1. scandium iridium telluride ScIrTe in F4̄3m: DFT-r2SCAN cell volume V (Z = 4) 250.1 Å³
2. 1T-cobalt diselenide: r²SCAN+rVV10 conventional cell volume (3 atoms) 53.22 Å³, volume per atom 17.74 Å³
3. scheelite lutetium niobate: DFT-PBEsol unit cell volume (Z = 4) 281.0 Å³
4. cesium strontium antimonide Cs₄SrSb₂ in R3̄m: DFT-PBE volume of the conventional unit cell (hexagonal axes, Z = 3) 1378 Å³